DFT results

Crystal	Space group	Method	Result
Cu₂C₄N₂H₄SI₂	P1̄, triclinic	r2SCAN+rVV10	copper 3d occupation number per atom 9.8; band center ε_3d − E_VBM of occupied Cu states -1.41 eV; carbon 2p occupation number per atom 2.3; band center ε_2p − E_VBM of occupied C states -6.81 eV; nitrogen 2p occupation number per atom 3.1; band center ε_2p − E_VBM of occupied N states -6.80 eV
Fe₃Pd₂	P4/mmm, tetragonal	r²SCAN	iron 3d occupation number per atom 6.6; occupied Fe 3d band center relative to the Fermi level -3.11 eV; palladium 4d occupation number per atom 9.3; occupied Pd 4d band center relative to the Fermi level -3.55 eV
Ba₈As₃PBr₄	R3̄m, rhombohedral	r2SCAN+rVV10	phosphorus 3p occupation number per atom 5.0; band center ε_3p − E_VBM of occupied P states -0.39 eV; bromine 4p occupation number per atom 5.8; band center ε_4p − E_VBM of occupied Br states -4.19 eV
LaScS2	R-3m	r²SCAN	lanthanum 5d occupation number per atom 2.2; lanthanum 4f occupation number per atom 0.2; occupied La 4f band center relative to the Fermi level -2.50 eV; scandium 3d occupation number per atom 1.8; occupied Sc 3d band center relative to the Fermi level -3.58 eV; sulfur 3p occupation number per atom 4.6
Sc4CuZnAl2	R-3m	r²SCAN	scandium 3d occupation number per atom 2.0; occupied Sc 3d band center relative to the Fermi level -1.72 eV; copper 3d occupation number per atom 9.7; occupied Cu 3d band center relative to the Fermi level -3.13 eV; zinc 3d occupation number per atom 9.9; occupied Zn 3d band center relative to the Fermi level -7.33 eV
SrLaAgTe₃	C2/m, monoclinic	r2SCAN+rVV10	silver 4d occupation number per atom 9.9; band center ε_4d − E_VBM of occupied Ag states -3.82 eV; lanthanum 5d occupation number per atom 1.9; lanthanum 4f occupation number per atom 0.2; band center ε_4f − E_VBM of occupied La states -1.30 eV; tellurium 5s occupation number per atom 1.8
ordered SrGa₀.₅Al₃.₅	P4̄m2, tetragonal	r²SCAN	gallium 4s occupation number per atom 1.1; occupied Ga 4s band center relative to the Fermi level -6.52 eV; gallium 4p occupation number per atom 2.3; occupied Ga 4p band center relative to the Fermi level -3.37 eV; aluminum 3p occupation number per atom 2.4; occupied Al 3p band center relative to the Fermi level -3.16 eV
C₇H₃CdNO₄	P2₁/c, monoclinic	r2SCAN+rVV10	cadmium 4d occupation number per atom 10; band center ε_4d − E_VBM of occupied Cd states -5.99 eV; carbon 2p occupation number per atom 2.5; band center ε_2p − E_VBM of occupied C states -5.23 eV; oxygen 2p occupation number per atom 4.8; band center ε_2p − E_VBM of occupied O states -2.91 eV
CrPd₁₅In₄	P4/mmm, tetragonal	r²SCAN	chromium 3d occupation number per atom 4.8; occupied Cr 3d band center relative to the Fermi level -1.84 eV; palladium 4d occupation number per atom 9.3; occupied Pd 4d band center relative to the Fermi level -2.55 eV; indium 5s occupation number per atom 1.1; occupied In 5s band center relative to the Fermi level -6.00 eV
Ag(AsF6)F	Imma	r²SCAN	silver 4d occupation number per atom 9.3; band center ε_4d − E_VBM of occupied Ag states -1.87 eV; arsenic 4s occupation number per atom 0.6; band center ε_4s − E_VBM of occupied As states -9.61 eV; arsenic 4p occupation number per atom 0.9; band center ε_4p − E_VBM of occupied As states -5.86 eV
ordered Sr₁.₅Ca₀.₅Ag	C2/m, monoclinic	r²SCAN	silver 4d occupation number per atom 9.9; occupied Ag 4d band center relative to the Fermi level -5.13 eV
Mg₂Ir₃Zn	P6₃/mmc, hexagonal	r²SCAN	iridium 5d occupation number per atom 8.3; occupied Ir 5d band center relative to the Fermi level -2.93 eV; zinc 3d occupation number per atom 9.9; occupied Zn 3d band center relative to the Fermi level -7.40 eV
Fe₂SbTe₃	Pm, monoclinic	r²SCAN	tellurium 5s occupation number per atom 1.8; occupied Te 5s band center relative to the Fermi level -12.19 eV; tellurium 5p occupation number per atom 4.2; occupied Te 5p band center relative to the Fermi level -4.03 eV
Sr₂Pt₂Ga₃Sn	Cm, monoclinic	r²SCAN	tin 5s occupation number per atom 1.5; occupied Sn 5s band center relative to the Fermi level -7.45 eV; tin 5p occupation number per atom 2.9; occupied Sn 5p band center relative to the Fermi level -2.96 eV
Th₄GeAsSe₂	P2/m, monoclinic	r2SCAN+rVV10	selenium 4p occupation number per atom 4.3; occupied Se 4p band center relative to the Fermi level -4.95 eV
NdAgSn	P6₃mc, hexagonal	r²SCAN	tin 5p occupation number per atom 3.2; occupied Sn 5p band center relative to the Fermi level -2.28 eV